Computed values

Compound & Symmetry & Functional & Result \\
\hline
thallium calcium iridium oxide TlCa$_{2}$IrO$_{6}$ & C2/m & r2SCAN meta-GGA & unit-cell volume 251.8 Å³; number of formula units Z 2 \\
calcium oxide & - & PET-OMat-S (machine-learned potential) & unit cell volume (Z = 4) 113.4 Å³ \\
Hf$_{2}$W$_{3}$Pt intermetallic & R$\bar{3}$m & GGA-PBEsol & cell volume (hexagonal axes, 18 atoms) 316.1 Å³; volume per atom 17.56 Å³ \\
V5Al2 & C2/m & GGA-PBEsol & conventional cell volume 190.7 Å³; number of atoms in the cell 14 \\